Calculated properties

(100)-oriented Al3PAs2 surface in I-4m2, slab thickness = 7.9 Å / DFT-PBEsol / surface ionization energy: 5.5 eV
WOSCl in C2 / DFT-r2SCAN / depth of the polar well: 3.2 meV per atom / barrier to reversing the polarisation: 3.2 meV per atom
Pb in I41/amd / DFT-r2SCAN / density of states within about 0.2 eV of the Fermi level: 0.567 states/eV per atom
CaBe2Ge2-type Ir2CeSi2 / DFT-r2SCAN / bulk modulus: 178 GPa